Computed values

Q: What does r2SCAN+rVV10 give for C<sub>28</sub>H<sub>32</sub>MnN<sub>10</sub>O<sub>8</sub> [P-1, no. 2]?
A: The cell volume is 739.4 Å³, the number of formula units Z is 1 and the volume per atom is 9.360 Å³.

Task: estimate the DFT-r2SCAN result for Rb2Ba2(O2)3 [I213].
Answer: cell volume 714.0 Å³ and number of formula units Z 4

Q: What does PET-OMat-S (machine-learned potential) give for CdAg<sub>2</sub>S<sub>2</sub> [P-3m1, no. 164]?
A: The cell volume (Z = 1) is 102.0 Å³.

Q: What does DFT (LDA) give for Cu2In2TeS3 [C2]?
A: The cell volume is 351.3 Å³ and the number of atoms in the cell is 16.

Task: estimate the MACE-MPA-0 (machine-learned potential) result for Co<sub>2</sub>Cu<sub>2</sub>InGa [P-6m2, no. 187].
Answer: cell volume 81.19 Å³, number of atoms in the cell 6 and volume per atom 13.53 Å³

Q: What does DFT-r2SCAN give for LaMg16Al12 [R3m]?
A: The cell volume (hexagonal axes) is 1761 Å³ and the number of atoms in the cell is 87.

Task: estimate the DFT (LDA) result for SiSe<sub>2</sub>F<sub>5</sub> [C2/m, no. 12].
Answer: cell volume (16 atoms) 238.3 Å³

Task: estimate the DFT (LDA) result for HfPbGeSiO<sub>8</sub> [P-1, no. 2].
Answer: cell volume 127.4 Å³ and number of atoms in the cell 12